Calculations on PtPdBa$_{3}$ (C2/m) with r²SCAN yield a bare conduction-electron plasma energy E$_{p}$ of 1.94 eV, a smallest principal value of unscreened ħω_p of 1.63 eV, a position of the lowest plasmon resonance of 6.36 eV, an absorptance averaged over the solar spectrum in the opaque limit of 57 %, a VLT (10 nm film) of 44 % and a width of the energy range where the principal components of Re ε differ in sign of 0.00 eV.

Calculations on InPtRhZr (F$\bar{4}$3m) with r²SCAN yield a bare conduction-electron plasma energy E$_{p}$ of 4.75 eV, a position of the lowest plasmon resonance of 12.93 eV, an absorptance averaged over the solar spectrum in the opaque limit of 46 %, a VLT (10 nm film) of 33 % and an interband ε$_{2}$ averaged over 800–2500 nm of 30.